Calculated properties

amorphous ZrO₂-SrO (molar ratio 61:39) by r2SCAN+rVV10 (remark: a learned potential made the glass) => mass density ρm 4.96 g/cm3
tI32-BaGe₃, non-spin-polarized by r2SCAN => crystallographic density Dx 6.00 g/cm3, cohesion energy 3.74 eV per atom, Fermi-level density of states 0.391 per eV per atom
MnP-type VS by PBEsol => crystallographic density Dx 5.30 g/cm3, Fermi-level density of states 0.93 per eV per atom [measured: VS (hexagonal, P63/mmc): density 4.89 g/cm³ (theoretical density)]
BaY₂O₄ in Cmcm by r2SCAN => crystallographic density Dx 5.691 g/cm3, mean nearest-neighbor separation 2.312 Å, a 3.429 Å, b lattice parameter 11.31 Å, unit cell dimension c 11.41 Å, mean bond length between the Y site and its 6 nearest neighbours 2.316 Å
Sc₄Te₅Se in C2/m by r2SCAN => crystallographic density Dx 5.07 g/cm3, ΔE vs. competing phases 50 meV per atom, cohesion energy 4.48 eV per atom
La₂CuSnS₅ in Cmc2₁ by r2SCAN => crystallographic density Dx 5.21 g/cm3
MgRhZn in P6̄2m by PBEsol => crystallographic density Dx 6.777 g/cm3, mean nearest-neighbor separation 2.570 Å, a 6.434 Å, unit cell dimension c 3.949 Å, mean bond length between the Zn site and its 12 nearest neighbours 2.801 Å
RaSr3Zr4O12 in I4mm by r2SCAN+rVV10 => crystallographic density Dx 6.07 g/cm3, ΔE vs. competing phases 37 meV per atom, cohesion energy 6.88 eV per atom
Zr₃CrCo₈ in R3m by r2SCAN => crystallographic density Dx 8.14 g/cm3
Mn₃TiN₃ in P4/mmm by r2SCAN => crystallographic density Dx 5.92 g/cm3, cohesion energy 5.07 eV per atom, Fermi-level density of states 0.30 per eV per atom
HgReCl6 in P3112 by r2SCAN+rVV10 => crystallographic density Dx 4.77 g/cm3, ΔE vs. competing phases -15 meV per atom, cohesion energy 2.97 eV per atom
TiPt2Al5 in I4/mmm by r2SCAN => crystallographic density Dx 7.862 g/cm3, mean nearest-neighbor separation 2.599 Å, a 4.035 Å, unit cell dimension c 14.87 Å, mean bond length between the Pt site and its 12 nearest neighbours 2.740 Å
ZrSeS in P3m1 by r2SCAN+rVV10 => crystallographic density Dx 4.61 g/cm3, ΔE vs. competing phases 0 meV per atom, cohesion energy 5.58 eV per atom
amorphous Al₂O₃-SiO₂-BaO (molar ratio 26.6:40.5:32.9) by r2SCAN+rVV10 (remark: a learned potential made the glass) => dens. 3.509 g/cm3, elastic modulus (E) 66.459 GPa, average cation coordination number 5.048, mean bond length ⟨d⟩ 2.171 Å, formation energy per atom (E_form) -3.198 eV per atom
SrPb₂S₃ in Immm by r2SCAN+rVV10 => crystallographic density Dx 6.22 g/cm3, ΔE vs. competing phases 9 meV per atom, cohesion energy 4.17 eV per atom
Ti₃RuGa₂Ge₃ in P2₁/c by r2SCAN => crystallographic density Dx 6.91 g/cm3, ΔE vs. competing phases 66 meV per atom, cohesion energy 4.71 eV per atom, Fermi-level density of states 0.58 per eV per atom
Heusler Co₂HfGa by r2SCAN => crystallographic density Dx 11.14 g/cm3, ΔE vs. competing phases -72 meV per atom, cohesion energy 5.12 eV per atom, Fermi-level density of states 0.24 per eV per atom
TiVO₄ in P2₁ by r2SCAN+U => crystallographic density Dx 4.48 g/cm3, ΔE vs. competing phases 9 meV per atom
FeSi-type OsSi in P213 by r2SCAN => crystallographic density Dx 13.46 g/cm3, cohesion energy 6.77 eV per atom [measured: density 13.71 g/cm³ (FeSi type)]
V₂O₅ in Pnma by r2SCAN+rVV10 => crystallographic density Dx 3.55 g/cm3, ΔE vs. competing phases 24 meV per atom, cohesion energy 5.92 eV per atom [measured: V2O5 (Pmmn): density 3.352 g/cm³ (295.8 K), cohesive energy 5.6292 eV per atom (0 K)]
Ag₂GaBO₄ in P2₁/c by r2SCAN => crystallographic density Dx 6.65 g/cm3, ΔE vs. competing phases 63 meV per atom, cohesion energy 4.76 eV per atom
BeWN₂ in P6₃mc by r2SCAN => crystallographic density Dx 10.35 g/cm3, ΔE vs. competing phases -92 meV per atom, cohesion energy 6.25 eV per atom
beta-YF₃ by r2SCAN => crystallographic density Dx 5.06 g/cm3, ΔE vs. competing phases -1051 meV per atom, cohesion energy 6.18 eV per atom [measured: density 5 g/cm³ (orthorhombic), cohesive energy 6.14 eV per atom (heats of formation)]
amorphous Zr61Ti39 oxide by r2SCAN+rVV10 (remark: a learned potential made the glass) => mass density ρm 4.99 g/cm3